{"formula": "YB", "sg": "R-3m", "xc": "isotropic Eliashberg theory in r2SCAN", "Tc (iso. Eliashberg, r2SCAN, incl. any SOC correction) [K]": 4.2}
{"formula": "CdPtRh2O6", "sg": "Cmmm", "xc": "HSE06 hybrid DFT", "magnitude of the largest Rh magnetic moment within atomic spheres [μB]": 0.44, "magnitude of the largest O magnetic moment within atomic spheres [μB]": 0.16, "magnitude of the largest Pt magnetic moment within atomic spheres [μB]": 0.15}
{"formula": "C10H18BaN2O18", "sg": "C2/m", "xc": "r2SCAN+rVV10", "electric field gradient Vzz at Ba [×10²¹ V/m²]": 11.1, "asymmetry parameter η of the Ba EFG tensor": 1, "Ba quadrupolar coupling constant CQ (absolute value) [MHz]": 63.2, "Ba NQR frequency ν_NQR (highest line) [MHz]": 36.5, "electric field gradient Vzz at N [×10²¹ V/m²]": 2.75, "asymmetry parameter η of the N EFG tensor": 0.00}
{"formula": "HfZr2As4", "sg": "I-42d", "xc": "GGA-PBEsol", "mean density of states in a window of roughly ±0.4 eV centred on EF [states/eV per atom]": 0.248, "G_Hill [GPa]": 70.60, "Hill-averaged Young's modulus [GPa]": 178.9, "highest phonon frequency at q = 0 for the cell used in the calculation [cm⁻¹]": 232.4, "mixing enthalpy with respect to I-43d Hf3As4 and I-43d Zr3As4 [meV/atom]": -0.653, "ν_VRH": 0.267}
{"formula": "YIrAl4Si2", "sg": "P4/mmm", "xc": "r2SCAN meta-GGA", "second-order elastic constant C11 [GPa]": 177, "second-order elastic constant C12 [GPa]": 78.3, "second-order elastic constant C13 [GPa]": 79.1, "second-order elastic constant C33 [GPa]": 177, "second-order elastic constant C44 [GPa]": 58.4, "second-order elastic constant C66 [GPa]": 25.6}
{"formula": "CsNa2I3", "sg": "Immm", "xc": "r2SCAN+rVV10", "minimum sodium–iodine bond distance d_min [Å]": 3.08, "minimum cesium–iodine bond distance d_min [Å]": 3.93}
{"formula": "KPtO3", "sg": "R-3", "xc": "r2SCAN meta-GGA", "m(Pt) [μB]": 0.32, "m(O) [μB]": 0.18}
{"formula": "YScN2", "sg": "P4/mmm", "case": "holes", "xc": "r2SCAN + SOC", "remark": "The undoped crystal's own electrons and holes change the coefficient by 10 μV/K or more up to 10¹⁹ per cm³ at 600 K and up to 10¹⁹ at 900 K, and the second set's often at heavier doping and lower temperature too. Those values, of which some even have their sign reversed, hang on the gap, and on giving electrons and holes the same relaxation time. r2SCAN usually makes a gap too narrow. HSE06 gives these bands a gap of 0.97 eV", "peak relaxation-time-normalized power factor at 300 K with S at least 100 μV K⁻¹ in absolute value [×10¹⁰ W/(m K² s)]": 10, "peak relaxation-time-normalized power factor at 600 K with S at least 100 μV K⁻¹ in absolute value [×10¹⁰ W/(m K² s)]": 35}
{"formula": "Hf3Ti2Pt3", "sg": "P63/mcm", "xc": "r2SCAN meta-GGA", "electric field gradient Vzz at Ti [×10²¹ V/m²]": 2.73, "asymmetry parameter η of the Ti EFG tensor": 0.00}
{"formula": "Na2Cu2Si4O11·2H2O", "sg": "P-1", "xc": "HSE06 hybrid DFT", "calculated Eg [eV]": 4.50}
{"formula": "Cu8SnGe", "sg": "P422", "xc": "HSE06 hybrid DFT", "cell volume per atom [A^3/atom]": 14.5}
{"formula": "CdZn5S3Se3", "sg": "Cm", "case": "neutral vacancy on the selenium sublattice (site 2 of 3), 36-atom host supercell", "xc": "HSE06 hybrid DFT", "average outward displacement of the defect's nearest neighbors [Å]": -0.253, "max. displacement of host atoms [Å]": 0.681}
{"formula": "Ba(OH)Cl", "sg": "Pnma", "xc": "r2SCAN meta-GGA", "second-order elastic constant C11 [GPa]": 77.8, "second-order elastic constant C12 [GPa]": 28.5, "second-order elastic constant C13 [GPa]": 27.0, "second-order elastic constant C22 [GPa]": 66.1, "second-order elastic constant C23 [GPa]": 49.1, "second-order elastic constant C33 [GPa]": 44.6}
{"formula": "TlNpO(PO4)", "sg": "C2/c", "xc": "r2SCAN+U", "mean Tl Bader volume [Å3]": 28.5, "mean Np Bader volume [Å3]": 17.0, "mean P Bader volume [Å3]": 2.9, "mean O Bader volume [Å3]": 15.9}
{"formula": "GeV2C2Sn", "sg": "I-4m2", "xc": "HISS", "net magnetization [μ_B/atom]": 0.61}
{"formula": "CaMnSnO4", "sg": "Imma", "xc": "r2SCAN+U", "me*[100] [m_0]": 0.33, "electron mass parallel to the c-axis [m_0]": 0.39, "me* along b [m_0]": 0.45}
{"formula": "Ca3ZnMnO6", "sg": "R-3c", "case": "temperature: 300 K", "xc": "r2SCAN+U", "third- to second-order force ratio F3/F2 in percent at classical thermal displacements": 14, "four-phonon share of heat-carrying phonon scattering in per cent": 9, "100 × κC/(κP + κC)": 20}
{"formula": "LuAlH6", "sg": "R-3m", "case": "at 8 GPa", "xc": "DFT-LDA", "remark": "doubtful", "hole conductivity effective mass (directional harmonic mean) [m_0]": 0.347}
{"formula": "CaNi4Bi12", "sg": "Im-3", "xc": "r2SCAN+rVV10", "electric field gradient Vzz at Ca [×10²¹ V/m²]": 0.00, "electric field gradient Vzz at Ni [×10²¹ V/m²]": -0.61, "asymmetry parameter η of the Ni EFG tensor": 0.00, "Ni quadrupolar coupling constant CQ (absolute value) [MHz]": 2.41, "Ni NQR frequency ν_NQR (highest line) [MHz]": 1.20, "electric field gradient Vzz at Bi [×10²¹ V/m²]": -22.5}
{"formula": "Na2CdPt2O6", "sg": "C2/m", "xc": "HSE06 hybrid DFT", "calculated Eg [eV]": 3.14}
{"formula": "LaAc2NpO8", "sg": "P2/m", "xc": "r2SCAN meta-GGA", "me*[100] [m_0]": 1.6}
{"formula": "TiMnB", "sg": "P-62m", "xc": "r2SCAN meta-GGA", "Mn quadrupolar coupling constant CQ (absolute value) [MHz]": 22.6, "Mn NQR frequency ν_NQR (highest line) [MHz]": 6.37}
{"formula": "ScHfPdPt", "sg": "F-43m", "xc": "r2SCAN meta-GGA", "Sc 3d PDOS at EF (states/eV/Sc atom)": 0.79, "Hf 5d PDOS at EF (states/eV/Hf atom)": 1.02, "Pd 4d PDOS at EF (states/eV/Pd atom)": 0.26, "Pt 5d PDOS at EF (states/eV/Pt atom)": 0.29}
{"formula": "VCr3Mn4", "sg": "Pmmm", "xc": "r2SCAN meta-GGA", "magnetization [T]": 0.28, "spin polarization at the Fermi level [%]": 41}
{"formula": "SrAl2O4", "sg": "C2", "case": "-0.75% biaxial strain in the (010) plane", "xc": "GGA-PBEsol", "lowest zone-center optical phonon frequency (negative if imaginary) [cm⁻¹]": 61.85, "ε∞ (isotropic average)": 2.968, "n∞ (orientational average)": 1.723, "experimental value": "unstrained SrAl2O4 (P21): refractive index = 1.649 (at 589 nm, least principal value)"}
{"formula": "MgIrAgIn", "sg": "F-43m", "case": "Pt substituting for Ag, 1 in 8", "xc": "GGA-PBEsol", "remark": "doubtful", "ΔE_sub [eV]": -0.97}
{"formula": "Rb3Ac3NpSe8", "sg": "R-3m", "xc": "r2SCAN+rVV10 shifted to the HSE06 gap", "refractive index extrapolated to infinite wavelength": 2.11, "high-frequency dielectric constant ε∞": 4.45, "index of refraction at 589 nm": 2.22, "birefringence Δn at long wavelengths": 0.139, "double refraction for 589 nm light": 0.182, "photon energy at which the direct absorption coefficient reaches 1 μm⁻¹ [eV]": 2.69}
{"formula": "potassium lithium yttrium fluoride (KLiYF5)", "sg": "P2_1/c", "case": "barium substitutional on potassium", "xc": "r2SCAN with HSE06 band edges", "ZPL for capture of a valence-band hole (initial charge state 0) [eV]": 8.70, "Franck–Condon shift for hole capture at charge 0 [eV]": 1.82, "mean energy of the phonons coupled to hole capture by a centre of charge 0 [meV]": 39, "lower limit on the Huang–Rhys factor for hole capture by a center of charge 0": 47.0, "classical nonradiative hole-trapping barrier (defect charge 0 before capture) [eV]": 6.50, "Eem (radiative h⁺ capture, initial charge 0) [eV]": 6.88}
{"formula": "a-Hf0.76Ti0.13La0.11Ox", "xc": "r2SCAN+rVV10", "remark": "a learned potential made the glass", "harmonic vibrational heat capacity per unit mass at 500 K [kJ/(kg K)]": 0.349, "harmonic vibrational heat capacity per unit mass at 600 K [kJ/(kg K)]": 0.361}
{"formula": "K3Ta2AsSe11", "sg": "Cc", "case": "on the r2SCAN+rVV10 structure", "xc": "an optimally tuned hybrid with spin-orbit coupling", "calculated minimum direct energy gap [eV]": 2.31}
{"formula": "Cd2Hg3S5", "sg": "R3m", "xc": "HSE06 hybrid DFT", "calculated minimum vertical band gap [eV]": 0.928}
{"formula": "HfNb11", "sg": "Cmmm", "xc": "r2SCAN meta-GGA", "shear modulus [GPa]": 24.4, "Young's modulus (Y) [GPa]": 69.7, "Poisson's ratio": 0.43, "calculated density [g/cm3]": 9.06, "bulk modulus under hydrostatic loading [GPa]": 165, "universal anisotropy index A^U": 3.0}